When Ba₂Pd₃O₅ (Cmmm) (20 GPa) is calculated with r2SCAN, the longest distance from O to its first shell of neighbours is 2.011 Å and the change in volume is -15.25 %.
When strontium dioxide (Pnma) (biaxially strained by -1.6% in the (001) plane) is calculated with PBEsol, the longest distance from O to its first shell of neighbours is 1.486 Å and the strain normal to the (001) plane is 2.409 %.